DFT results

r2SCAN run on ordered ScIn₀.₅Al₀.₅ (I4/mmm, tetragonal) finished: mean Sc Bader volume = 13.3 Å3, mean In Bader volume = 30.7 Å3, mean Al Bader volume = 25.9 Å3
r2SCAN run on ScPtGaSi (C2/m, monoclinic) finished: ρλ product along the least favorable axis = 26.5 ×10⁻¹⁶ Ω m²
r2SCAN+rVV10 run on amorphous C66H26Si8 at 2.274 g/cm³ (remark: a learned potential made the glass; this method failed its lab check; its conductivities tend to be low) finished: Allen–Feldman thermal conductivity κ_AF at T = 100 K = 0.393 W/(m K), Allen–Feldman thermal conductivity κ_AF at T = 150 K = 0.638 W/(m K), Allen–Feldman thermal conductivity κ_AF at T = 200 K = 0.848 W/(m K), Allen–Feldman thermal conductivity κ_AF at T = 250 K = 1.02 W/(m K), Allen–Feldman thermal conductivity κ_AF at T = 400 K = 1.36 W/(m K), Allen–Feldman thermal conductivity κ_AF at T = 500 K = 1.50 W/(m K)
r2SCAN run on GeO₂ (Pna2₁, orthorhombic), (010) face, 10.8-Å-thick slab finished: CBM depth below vacuum = 5.31 eV
r2SCAN+rVV10 with HSE06 band edges run on P-62m NaO(0001) on Pnma SrCO3(001) finished: VBM of NaO relative to SrCO₃ = 1.98 eV, CBM of NaO relative to SrCO₃ = -0.44 eV
r2SCAN+rVV10 run on Y₄As₂PTe (P2/m, monoclinic) finished: Y 4d PDOS at E_F (states/eV/Y atom) = 0.34, As 4s PDOS at E_F (states/eV/As atom) = 0.002, As 4p PDOS at E_F (states/eV/As atom) = 0.062, P 3p PDOS at E_F (states/eV/P atom) = 0.061, Te 5s PDOS at E_F (states/eV/Te atom) = 0.002, Te 5p PDOS at E_F (states/eV/Te atom) = 0.059
r2SCAN run on Fr2TlAlCl6 (Fm-3m) finished: r2SCAN band gap without spin-orbit coupling = 4.23 eV
r2SCAN run on Cu4Ti3O8 (P2/m) finished: total magnetic moment per atom = 0.00 μB per atom
r2SCAN with HSE06 band edges run on nordenskiöldine (CaSn(BO₃)₂), Al_Sn (remark: further charges may be stable) finished: spectral width of the emission at T = 300 K (e⁻ capture, initial q = 0) = 0.86 eV
r2SCAN run on Y₄Pd₃Cu (Pmm2, orthorhombic), Va_Y⁰ (next to 1 Cu and 6 Pd), 32 atoms per supercell, pure elements as reference finished: E_form = 3.20 eV
HSE06 run on ZnO, Na_Zn (remark: a level of Na_Zn may be missing) finished: total magnetic moment in charge state -1 = 0 Bohr magnetons
r2SCAN run on Cu₅Te₄ (P3m1, trigonal) finished: V/N = 22.8 Å³/atom
r2SCAN run on CaVO₃F (Pmn2₁, orthorhombic), without spin polarization finished: V/N = 13.4 Å³/atom
r2SCAN+D3(BJ)-ATM run on Mg₃Cd₂ZnSe₆ (P3m1, trigonal) finished: directionally averaged hole effective mass (harmonic mean) = 0.483 mₑ
r2SCAN run on Ag₂BiS₃ (P1̄, triclinic), (212) face, Ag₂BiS₃ termination above Ag₂BiS₃ finished: vacuum work function = 5.14 eV
HSE06 run on NaLiNH (Pnma, orthorhombic) finished: computed direct band gap = 2.21 eV, bandgap calculated with spin–orbit coupling (SOC) = 2.21 eV